DFT results

GGA-PBE gives ZrTlAlAs2 (space group P-4m2) a volume of the unit cell of 140.2 Å³ and a number of formula units Z of 1.

GGA-PBEsol predicts that FeCoNi (space group Imm2) has a volume of the unit cell (Z = 2) of 63.94 Å³.

r2SCAN+D3(BJ) predicts that ZrBr3 (space group P63/mcm) has a volume of the unit cell (8 atoms) of 246.3 Å³ and a volume per atom of 30.78 Å³.

r²SCAN gives FeSi$_{31}$B$_{16}$P$_{16}$ (space group C2, #5) a volume of the unit cell of 1937 Å³ and a number of atoms in the cell of 128.

HSE gives Al$_4$PAsSb$_2$ (space group R3m, #160) a volume of the unit cell (hexagonal axes) of 608.8 Å³ and a number of formula units Z of 3.

SCAN gives Heusler LiPd$_2$Ge (space group Fm$\bar{3}$m, #225) a volume of the unit cell of 214.7 Å³, a number of atoms in the cell of 16 and a volume per atom of 13.42 Å³.

GGA-PBEsol predicts that Pb$_2$AlNbO$_6$ (lead aluminum niobium oxide) (space group P4/mmm, #123) has a volume of the unit cell (Z = 1) of 121.3 Å³.

GGA-PBE predicts that the Mg-Sn compound MgSn$_7$ (space group I4/mmm, #139) has a volume of the unit cell (16 atoms) of 434.6 Å³.

r²SCAN predicts that the Rh-Pd-Pt compound Rh$_2$PdPt$_9$ (space group P4/mmm, #123) has a volume of the unit cell (12 atoms) of 181.0 Å³ and a volume per atom of 15.08 Å³.

MACE-MPA-0 (machine-learned potential) predicts that Cu$_2$MnI$_4$ (copper manganese iodide) (space group I$\bar{4}$2m, #121) has a volume of the unit cell (14 atoms) of 469.8 Å³.

r²SCAN predicts that Hf$_3$PbO$_8$ (hafnium lead oxide) (space group Immm, #71) has a volume of the unit cell (Z = 2) of 310.3 Å³.

GAM gives the Zr-In compound Zr$_2$In (space group P6$_3$/mmc, #194) a volume of the unit cell (Z = 2) of 137.2 Å³ and a volume per atom of 22.87 Å³.

DFT-LDA predicts that GeSe (space group R$\bar{3}$m, #166) has a volume of the unit cell (hexagonal axes, Z = 6) of 264.1 Å³.

r2SCAN+D3(BJ)+SOC predicts that C$_5$H$_3$Cl$_2$HgI$_2$P (space group C2/c, #15) has a volume of the unit cell (112 atoms) of 2351 Å³ and a volume per atom of 20.99 Å³.

PET-OMAD-S (machine-learned potential) predicts that ScHfSb (space group P4/nmm) has a volume of the unit cell (6 atoms) of 132.9 Å³.

SevenNet-0 (machine-learned potential) gives HfWO$_5$ (hafnium tungsten oxide) (space group Pmm2, #25) a volume of the unit cell of 203.4 Å³ and a number of formula units Z of 2.

GGA-PBEsol gives YZn$_3$P$_3$ (yttrium zinc phosphide) (space group P6$_3$/mmc, #194) a volume of the unit cell of 263.1 Å³ and a number of atoms in the cell of 14.

CHGNet 0.3.0 (machine-learned potential) gives NbVO$_4$ (niobium vanadium oxide) (space group Cmmm, #65) (remark: not the ground state) a volume of the unit cell (Z = 2) of 138.8 Å³.

r2SCAN+rVV10 predicts that ZrNBr (space group P4/nmm, #129) has a volume of the unit cell (Z = 2) of 115.3 Å³.

r²SCAN predicts that Mg$_{47}$Zn$_6$SnN$_{36}$ (magnesium zinc tin nitride) (space group Cm, #8) has a volume of the unit cell of 2254 Å³ and a number of formula units Z of 2.

vdW-DF2 gives Mg3Hg2ZnTe6 (space group P3m1) a volume of the unit cell of 443.2 Å³ and a number of atoms in the cell of 12.

r²SCAN predicts that D019 Ni3Zr (space group P63/mmc) has a volume of the unit cell of 102.6 Å³ and a number of atoms in the cell of 8.

PET-OMat-S (machine-learned potential) predicts that Ta$_2$WN$_3$ (tantalum tungsten nitride) (space group P$\bar{6}$m2, #187) has a volume of the unit cell (Z = 1) of 64.71 Å³ and a volume per atom of 10.78 Å³.

r²SCAN predicts that Be$_2$GeO$_4$ (space group Pc, #7) has a volume of the unit cell of 129.9 Å³ and a number of formula units Z of 2.